Calculations on monoclinic Ir1 S4 Sn1 in C2/m, #12 with r²SCAN+rVV10 yield a calculated Eg (monolayer) of 0.00 eV.
Calculations on rhombohedral Bi1 Sb3 Te6 in R-3m, #166 with r²SCAN+rVV10 yield an exfoliation energy per unit area of 20.0 meV/Å².
Calculations on hexagonal Ti3SiC2 (0001) deposited on cubic Li2S (111) with r²SCAN+rVV10 yield a d_min (film–substrate) of 2.55 Å.
With r²SCAN+rVV10 with HSE06 band edges, we obtain for a monoclinic ZrSe3 (001)/cubic Si (110) stack, fit 2 a band offset VBM(ZrSe3) − VBM(Si) of -0.372 eV and a band offset CBM(ZrSe3) − CBM(Si) of -0.541 eV.
Calculations on Tb7CoI12 in R-3 (at 300 K) with r²SCAN+rVV10 yield a κ_lat (a axis) of 0.68 W/m-K, a LTC along the b-axis of 0.68 W/m-K and a lattice thermal conductivity along the c axis of 0.69 W/m-K.
With HSE06 hybrid DFT, we obtain for Mo_Sn in rutile SnO2 (substituted fraction x = 1/8) (remark: doubtful: it includes the strain energy of another functional's geometry) a substitutional energy of -0.3 eV.
With r2SCAN meta-GGA, we obtain for tetragonal N2 W1 Zr1 in P4/mmm, #123 (remark: the magnetic order is undecided) a magnetic moment per atom of 0.0 μ_B/atom.
Calculations on tetragonal Co4 Ni5 in I4/mmm, #139 with r2SCAN meta-GGA yield an unscreened free-carrier plasma energy ħω_p of 6.68 eV, a lowest plasmon excitation energy of 11.92 eV, a plasmonic FOM (−Re ε/Im ε) at 633 nm of 0.56, a solar absorptance at zero transmittance of 27 %, a T_vis of a 10 nm film of 19 % and a bandwidth of hyperbolic dispersion of 0.00 eV.
With r²SCAN+U, we obtain for orthorhombic Mn1 O3 Tm1 in Pnma, #62 an electron effective mass for density of states calculations of 1.9 m_0, an effective density of states in the conduction band at room temperature of 6.4e+19 per cm³, a spacing of the two lowest conduction bands in the spin channel of the CBM of 0.34 eV, a spin splitting between the conduction band edges of 1.90 eV, a hole effective mass of 2.5 m_0 and a density of states effective mass of holes of 2.7 m_0.
Calculations on tetragonal Au7 Mg1 Sr2 in P-4m2, #115 with r2SCAN meta-GGA yield a volume-normalized absorption cross section of a small nanosphere in water (400–700 nm) of 31 μm²/μm³ and a volume-normalized absorption cross section of a small nanosphere in water (700–1350 nm) of 6.5 μm²/μm³.
With r2SCAN meta-GGA, we obtain for orthorhombic Al5 Nb1 Ru6 in Cmmm, #65 a Vzz at the Nb nucleus of 0.27 ×10²¹ V/m², a Nb-site field-gradient asymmetry parameter of 0.88, a size of the Nb NMR quadrupolar coupling CQ of 2.08 MHz and a max. NQR freq. (Nb) of 0.324 MHz.
With r2SCAN meta-GGA, we obtain for hexagonal Cu1 F3 in P6322, #182 a magnetic moment per atom of 0.0 μ_B/atom.
Calculations on tetragonal Cu2 Ge1 Mg1 Se4 in I-42m, #121 with r2SCAN meta-GGA yield a one-dimensional r.m.s. amplitude of vibration of copper atoms at 298 K of 0.136 Å, a one-dimensional r.m.s. amplitude of vibration of magnesium atoms at 298 K of 0.123 Å, a one-dimensional r.m.s. amplitude of vibration of germanium atoms at 298 K of 0.096 Å and a one-dimensional r.m.s. amplitude of vibration of selenium atoms at 298 K of 0.105 Å.
Calculations on orthorhombic F7 Fr1 Y2 in Cmmm, #65 with r²SCAN + SOC yield a band gap Eg including spin-orbit coupling (r2SCAN) of 7.06 eV.
With r2SCAN meta-GGA, we obtain for monoclinic Ag1 As2 Na1 O6 in C2/c, #15 a Vzz at the Na nucleus of 0.78 ×10²¹ V/m², a Na-site field-gradient asymmetry parameter of 0.89, a size of the Na NMR quadrupolar coupling CQ of 1.96 MHz, a max. NQR freq. (Na) of 1.10 MHz, a Vzz at the Ag nucleus of -9.82 ×10²¹ V/m² and an Ag-site field-gradient asymmetry parameter of 0.20.
Calculations on K2NiF4-type Sr2RuO4 with r2SCAN meta-GGA yield a real part of the relative permittivity at 633 nm of 4.8 and an ε2 at 633 nm of 0.16.